Ta5Zn [No. 10] by PET-OMat-S (machine-learned potential) => unit cell volume 105.8 Å³, number of atoms in the cell 6
KPZn [No. 194] by PBEsol+D3(BJ) => unit cell volume (Z = 2) 136.3 Å³, volume per atom 22.71 Å³
AlIMgSe2 [No. 10] by PBEsol => unit cell volume (5 atoms) 134.9 Å³
CeNiSb2 [No. 129] by r²SCAN+rVV10 => unit cell volume 185.7 Å³, number of formula units Z 2
Ba2SbNbTe6 [P-3m1] by PBEsol => unit cell volume 334.7 Å³, number of atoms in the cell 10
Ag3Ca4Ge [No. 31] by r²SCAN => unit cell volume (Z = 2) 419.8 Å³
S4SbTa [No. 8] by PBE+D3(BJ) => unit cell volume 256.8 Å³, number of atoms in the cell 12
SrGa2O4 (strontium gallate) [No. 5] by r²SCAN => unit cell volume 407.7 Å³, number of atoms in the cell 28
AlInTe3 [R3m] by PET-OMat-S+D3(BJ) (machine-learned potential) => unit cell volume (hexagonal axes, 15 atoms) 460.3 Å³
S4WZr [No. 187] by PBE+D3(BJ) => unit cell volume 115.7 Å³, number of atoms in the cell 6, volume per atom 19.29 Å³
Li2MgSe4Si [No. 121] by r²SCAN+rVV10 => unit cell volume 369.1 Å³, number of formula units Z 2, volume per atom 23.07 Å³
Pb2Ge2SeSTe2 [Pm] by HSE06 (remark: doubtful: the cells may differ in a second way, such as a distortion that only some of them made, so their differences needn't come from the stated change) => unit cell volume (8 atoms) 230.5 Å³, volume per atom 28.81 Å³
Cd2CuGaTe4 [No. 121] by LDA => unit cell volume (Z = 2) 477.3 Å³
Al2O6SrTi [No. 15] by rigid-ion Morse (force field) => unit cell volume 534.5 Å³, number of formula units Z 4, volume per atom 13.36 Å³
Cl3HLi2 [No. 166] by vdW-DF-cx => unit cell volume (hexagonal axes, Z = 3) 311.9 Å³, volume per atom 17.33 Å³
BaHF [F-43m] by SevenNet-l3i5 (machine-learned potential) => unit cell volume 242.6 Å³, number of atoms in the cell 12
CaO3Sr2 [No. 70] by r²SCAN => unit cell volume 1539 Å³, number of atoms in the cell 96
GaScSe3TeZn [No. 1] by PBEsol => unit cell volume (Z = 1) 189.6 Å³
Al2Li2Mg [No. 166] by PBEsol => unit cell volume (hexagonal axes) 252.0 Å³, number of formula units Z 3, volume per atom 16.80 Å³
Sn3N4 (tin nitride) [No. 220] by MACE-MPA-0 (machine-learned potential) => unit cell volume 433.8 Å³, number of atoms in the cell 28, volume per atom 15.49 Å³
Cs2ZrBr3Cl3 [P1] by LDA => unit cell volume 264.5 Å³, number of atoms in the cell 9
4H-tin disulfide by r²SCAN+D3(BJ) => unit cell volume 138.0 Å³, number of atoms in the cell 6
AsCu3Se4 [No. 215] by rMS-RPBEl => unit cell volume (Z = 1) 174.1 Å³
Mn5Ge3 [Pbam] by r²SCAN => unit cell volume 242.6 Å³, number of atoms in the cell 16, volume per atom 15.16 Å³